DFT results

Compound  Symmetry  Case  Method  Surface electron affinity χ [eV]
Cu$_2$C$_3$N$_3$H$_5$I$_2$  P$\bar{1}$  ($\bar{1}$11) slab, top layer HI, then H, from the bulk band edges  HSE  2.4